First-principles data

According to LDA, WRuIrCu [Pmmm] has an average volume per atom of 13 A^3/atom.

At the r2SCAN+rVV10 level, hexagonal ZnIn2S4 [P-3m1, #164] (absolute temperature 300 K) shows an upper cut-off frequency enclosing 50% of the integrated spectral thermal conductivity κ(ω) for 100 nm grains of 58 cm^-1 and an upper cut-off frequency enclosing 90% of the integrated spectral thermal conductivity κ(ω) for 100 nm grains of 94 cm^-1.

According to r2SCAN+rVV10 with HSE06 band edges, N_Se in HgZn2Se3 [Cc, #9] (4a site at x = 0.14, y = 0.26, z = 0.87, growth conditions giving the lowest defect formation energy) has a defect formation energy at mid-gap of 3.15 eV.

At the PBEsol level, B20 CrGe shows a maximum atomic magnetic moment μ_max of 0.70 μB, a magnetic polarization J of 0.33 T, an abs(P(EF)) of 28 % and an energy gain of the FM state over the most stable alternative spin configuration of 5 meV per magnetic atom.